Computed values

Calculations on trigonal CaZn2As2 (10-11) with a hexagonal strontium (10-11) overlayer with r2SCAN+rVV10 yield a minimum interfacial distance of 3.10 Å and an interface dipole of -0.938 eV.

Calculations on tetragonal Zr3Pt4Sb4 [I-42m, No. 121] with GGA-PBEsol yield a directionally averaged hole effective mass (harmonic mean) of 0.483 m₀, a Hill shear modulus of 51.75 GPa, a polycrystalline Young's modulus (Hill) of 136.6 GPa, a C11 of 183.5 GPa and a C12 of 99.51 GPa.

Calculations on NaBaNiH3 [P63/mmc] with r2SCAN meta-GGA yield a conduction-band effective mass parallel to the ab plane of 1.0 m₀ and an electron effective mass along c of 0.24 m₀.

With r2SCAN meta-GGA, we obtain for V_Hf–F_O in o-hafnium oxide [Pca21, No. 29] (remark: F_O–v_Hf can rearrange into a lower defect; v_Hf(-4) may not be converged; v_Hf can rearrange into a lower defect) an Eb (positive means attraction) for (F_O–V_Hf)′′′ formed from F_O^{•} + V_Hf′′′′ of 1.67 eV.

With r2SCAN meta-GGA, we obtain for amorphous P0.9Sc0.1O2.4 on 4H-SiC (remark: a learned potential made the glass) a gate dielectric density of 2.001 g cm⁻³ and an electronic dielectric constant of the gate insulator of 2.069.

Calculations on orthorhombic Dy2Ni2In [Cmmm, No. 65] with r2SCAN meta-GGA (remark: metallic, and in good metals electrons carry most of the heat) yield a Pugh's ratio B/G of 2.17, a speed of longitudinal sound waves of 3.87 km s⁻¹, a transverse elastic wave velocity vt of 2.07 km s⁻¹, an average speed of sound of 2.31 km s⁻¹, a Debye temperature of 253 K and a theoretical minimum κL of 0.60 W/mK.

With r2SCAN meta-GGA, we obtain for La8Ni2Ru [C2/m] a Ru magnetic moment of 0.06 μ_B.

With GGA-PBEsol, we obtain for orthorhombic Cd2HgSnS4 [Pmm2, No. 25] (on the lattice of Cd2HgZnS4) a lowest zone-centre optic mode frequency (negative when imaginary) of -72.32 1/cm.

With r2SCAN meta-GGA, we obtain for orthorhombic TaFeIrPt [Pmmm, No. 47] a magnetic moment of 0.5 μ_B/atom.

With GGA-PBEsol, we obtain for Hf4C2SbP [P-6m2] a C33 of 313.2 GPa, a C44 of 132.8 GPa, a ν_VRH of 0.270, a longitudinal wave velocity of the polycrystalline aggregate of 5.015 km s⁻¹, a transverse sound velocity vt of the polycrystalline aggregate of 2.816 km s⁻¹ and a Debye temperature ΘD from the average sound velocity of 371.5 K.

With r2SCAN with spin–orbit coupling, we obtain for n-type conduction in triclinic Bi2MgF12 [P-1, No. 2] a Seebeck coefficient at 300 K and a carrier concentration of 1e+18 cm⁻³ of -488 μV/K, a Seebeck coefficient at 300 K and a carrier concentration of 1e+19 cm⁻³ of -292 μV/K, a Seebeck coefficient at 300 K and a carrier concentration of 1e+20 cm⁻³ of -120 μV/K and a Seebeck coefficient at 300 K and a carrier concentration of 1e+21 cm⁻³ of -29 μV/K.

With BLYP, we obtain for Hf3Rh [Pm-3n] a volume of 20 Å³/atom.

Calculations on SrCdTc2O8 [I-4] with r2SCAN meta-GGA yield an electric field gradient Vzz at Sr of 0.119 ×10²¹ V/m², an EFG asymmetry parameter η at the Sr site of 0.00, a magnitude of CQ(Sr) of 0.874 MHz, a highest zero-field quadrupole resonance frequency of the Sr nuclei of 0.146 MHz, an electric field gradient Vzz at Cd of 0.37 ×10²¹ V/m² and an EFG asymmetry parameter η at the Cd site of 0.00.

With r2SCAN meta-GGA, we obtain for tetragonal molybdenum digermanide a combined compliance S11 + S12 (0 K) of 2.53 1/TPa, a s13(0 K) of -0.58 1/TPa and a s33(0 K) of 3.04 1/TPa.

Calculations on monoclinic CaO2 (calcium peroxide) [C2/c, No. 15] (-1.5% biaxial strain in the (001) plane) with GGA-PBEsol yield a lowest zone-centre optic mode frequency (negative when imaginary) of 169.8 1/cm, an average lattice thermal conductivity at 300 K of 13.97 W/mK and a κl,avg (300 K, no isotope scattering) of 14.17 W/mK.

With r2SCAN with HSE06 band edges, we obtain for Mg_Sn in tetragonal ordered MgSn0.5Ge0.5P2 [I-4, No. 82] a charge-state transition level (2-/-) referenced to the VBM of 0.74 eV and a charge-state transition level (2-/-) under the CBM of 1.54 eV.